## Pb2AuI7 (P-1)
r2SCAN+rVV10, quasi-harmonic to first order, at constant pressure, with the electrons' part, if any results
constant-pressure heat capacity Cp at 300 K computed with the r2SCAN functional: 253 J/(mol K)

## SnP (P4/mmm)
r²SCAN results
distance to the convex hull: 58 meV/atom
energy of cohesion: 3.32 eV atom⁻¹
DOS at the Fermi level: 0.24 per eV per atom
γ_bare: 1.16 mJ/(mol K²)
ρ: 5.40 g/cc
spin-orbit-corrected formation energy per atom: 0.010 eV atom⁻¹
measured: SnP (GeP type, tetragonal, I4mm): density = 5.68 g/cm³ (high-pressure phase quenched to ambient, powder X-ray diffraction)